Computed values

Calculations on the (010) surface of Ca2Pd2Si (Fdd2) (ending in Si over Ca and, on the other side, ending in Ca over 2 Pd) with r2SCAN yield a mean surface energy of 1.20 J/m² and a mean tensile surface stress averaged over directions of 1.2 N/m.

Calculations on CuF6Sr(10-11) (R-3m, no. 166) (top layer half a layer of F, then Sr and, on the other side, top layer half a layer of F, then F) with r2SCAN (remark: The work function lies outside the usual range, so it may be wrong) yield a mean surface energy of 0.66 J/m² and a mean tensile surface stress averaged over directions of 0.0 N/m.

With r2SCAN, we obtain for Ca2GaZn3(001) (Cm, no. 8) (top layer Ca, then Zn and, on the other side, top layer CaZn, then Ga) a mean surface energy of 0.72 J/m² and a mean tensile surface stress averaged over directions of 0.5 N/m.

With r2SCAN, we obtain for CrRh2Te4(001) (C2/m, no. 12) (top layer Rh, then Te and, on the other side, top layer Te, then Cr) a mean surface energy of 0.77 J/m² and a mean tensile surface stress averaged over directions of 0.9 N/m.

Calculations on Cu3OPSe3(001) (Cm, no. 8) (top layer half a layer of Cu, then 2 Se and, on the other side, top layer half a layer of Cu, then Se) with r2SCAN yield a mean surface energy of 0.22 J/m² and a mean tensile surface stress averaged over directions of -0.1 N/m.

Calculations on Au3Bi4Nd3(110) (I-43d, no. 220) (top layer NdAu, then Bi and, on the other side, top layer 2 Bi, then NdAu) with r2SCAN+rVV10 yield a mean surface energy of 1.08 J/m² and a mean tensile surface stress averaged over directions of 1.0 N/m.

Calculations on Ge3La5(0001) (P6_3/mcm, no. 193) (top layer 2 La, then La3Ge3 and, on the other side, top layer La3Ge3, then 2 La) with r2SCAN yield a mean surface energy of 0.78 J/m² and a mean tensile surface stress averaged over directions of 0.5 N/m.

With r2SCAN, we obtain for Au3Ge4La2Pd(001) (P4mm, no. 99) (top layer half a layer of La, then Au and, on the other side, top layer half a layer of La, then Ge) a mean surface energy of 1.39 J/m² and a mean tensile surface stress averaged over directions of 0.4 N/m.